DFT results

compound	case	method	remark	change in n-type Schottky barrier height (doped − undoped) [eV]
C in place of As at the interface of ErAs(001) on GaAs(001), ending in As	0.78×10¹⁴ per cm²	r²SCAN	the Fermi level reaches a band edge; an idealized interface; this method failed its lab check on Si and Ge	0.01
B in place of Si at the interface of Al(001) on Si(001)	0.42×10¹⁴ per cm²	r²SCAN	an idealized interface; this method failed its lab check	0.02
C54-TiSi2(311)/Si(111) interface with Pt substituted for Ti	1.3 x 10^14 cm^-2	HSE06	another sort of site lies lower; an idealized interface; the same calculation in r2SCAN failed its lab check	0.03
B_Si substitutional impurity at the ZrSi(001)∥Si(111) interface	0.49 x 10^14 cm^-2	r²SCAN	a nearly equal site gives another shift; an idealized interface; this method failed its lab check	0.12
C in place of Si at the interface of NiSi(100) on Si(111)	0.65×10¹⁴ per cm²	r²SCAN	another sort of site lies lower; an idealized interface; this method failed its lab check	0.06